compound	symmetry	case	functional	remark	result
Bi2OSe2	P4/nmm	Bi_i migration, ion charge: 3, path: the easiest	HSE06 on a learned potential's paths	-	migration energy ΔEm 1.07 eV
diamond-cubic C	-	La_i migration, q = +3	HSE06	In r2SCAN, with 2 unpaired electrons, a form that isn't compact lies up to 1.6 eV below the one that the barrier counts from; In earlier runs, with structures that HSE06 relaxed itself, its barrier was 2.80 eV, so r2SCAN's may not suit this or the later methods	activation energy for 3D migration 2.35 eV
fluorite-type CaF2	-	As_i migration, q = +3	r2SCAN	3 of the search's elastic bands or relaxations gave no result, which could hide a lower path; r2SCAN's barrier changed by -0.37 eV from the smaller supercell to the larger, so it may not be converged in the cell's size; The lowest form's or the saddle's largest moves, in the smaller cell and then in HSE06, add up to over 0.8 Å, so HSE06's value is less sure	migration barrier for 3D diffusion 2.50 eV
YAlO3	Pnma	vacancy-mediated oxygen self-diffusion, ion charge: -2, path: the easiest	HSE06 on a learned potential's paths	-	migration energy ΔEm 0.56 eV
bixbyite In2O3	-	v_O-mediated F_O diffusion, q = +1	HSE06	r2SCAN's barrier changed by -0.48 eV from the smaller supercell to the larger, so it may not be converged in the cell's size; The final single points moved r2SCAN's barrier by +0.17 eV, so it depends on the k-points, or on which electronic state a run finds; At the lowest form or the saddle a carrier is only weakly bound, and spreads over much of the supercell	migration barrier for 3D diffusion 1.43 eV; energy of the highest saddle point for an impurity jump 1.12 eV
rutile TiO2	-	vacancy-mediated titanium self-diffusion, q = -4	CCSD(T) embedded in RPA+	not checked against measurements	1NN hop barrier (d = 2.95 Å) 1.90 eV
rock-salt ZrN	-	H_i migration	r2SCAN	-	migration barrier for 3D diffusion 1.34 eV
rock-salt YN	Fm-3m	N migration by the vacancy mechanism, charge: -3, path: the easiest	r2SCAN on a learned potential's paths	-	migration energy ΔEm 2.58 eV
wurtzite AlN	-	v_Al-mediated Sn_Al diffusion, q = -2	r2SCAN	this method missed its lab check	energy barrier for diffusion within the (0 0 1) plane 2.73 eV
ZrSiO4	I41/amd	Ar migration by the interstitial mechanism, zircon-type, charge 0	r2SCAN	In r2SCAN a form with the displaced host atom further from the guest, or the host further rearranged, lies up to 0.2 eV below the lowest compact form	E_mig along [0 0 1] 0.01 eV; upper bound to the energy barrier for migration in three dimensions 2.14 eV
zinc-blende GaSb	-	H_i migration, q = -1	CCSD(T) embedded in RPA+	-	activation energy for 3D migration 0.95 eV
4H-SiC	-	Al_i migration, q = +3	HSE06	this method missed its lab check	energy barrier for diffusion within the (0 0 1) plane 2.42 eV